Simulation summary

We ran r2SCAN+rVV10 on monoclinic Ba2TiO4(001) covered by monoclinic Ag2ZnSiS4(010) and found that its work of separation W_sep is 0.835 J m⁻², its shortest interfacial contact distance is 1.90 Å and its interface dipole is 1.88 eV.
When R-3m Ba3V2O8(01-12) on P-4m2 AlInP2(100) [zincblende (110)] is calculated with r2SCAN+rVV10, the work of separation W_sep is 1.32 J m⁻², the shortest interfacial contact distance is 1.84 Å and the interface dipole is -2.44 eV.
We ran r2SCAN+rVV10 on cubic NaI(100) covered by cubic NdCd(110) (remark: this method failed a lab check: work of separation) and found that its work of separation W_sep is 0.41 J m⁻².
We ran r2SCAN+rVV10 on cubic HfO2(110) covered by cubic ZnSe(110) and found that its work of separation W_sep is 0.71 J m⁻², its shortest interfacial contact distance is 1.86 Å and its interface dipole is 1.91 eV.
When rhombohedral CaCN2(11-20) covered by cubic Ag2O(110) is calculated with r2SCAN+rVV10, the work of separation W_sep is 1.05 J m⁻², the shortest interfacial contact distance is 2.14 Å and the interface dipole is 0.892 eV.
When Pbcm PbO(100) on I-42d AgInSe2(101) is calculated with r2SCAN+rVV10, the work of separation W_sep is 0.260 J m⁻², the shortest interfacial contact distance is 3.02 Å and the interface dipole is -0.382 eV.
When P-3m1 SrMg2N2(0001) on P63/mmc BaAgSb(0001) is calculated with r2SCAN+rVV10, the work of separation W_sep is 0.673 J m⁻², the shortest interfacial contact distance is 2.51 Å and the interface dipole is 0.879 eV.
We ran r2SCAN+rVV10 on orthorhombic Ba3P4(110) covered by cubic SrS(100) and found that its work of separation W_sep is 0.515 J m⁻², its shortest interfacial contact distance is 2.97 Å and its interface dipole is 0.0921 eV.